crystal	symmetry	functional	states at the Fermi level [per eV per atom]
CrRh12Ir3	P4/mmm	r2SCAN	1.05
Fe3Ir3Ga2	Pmmm	r2SCAN	0.40